| Compound | System | Method | Remark | std. dev. of the +1/0 charge transition level (above VBM, over sites) [eV] |
|---|---|---|---|---|
| amorphous HfO2 | interstitial Na | HSE06 hybrid DFT | this method failed its lab check; a learned potential made the glass; the carrier often lies away from the defect | 0.21 |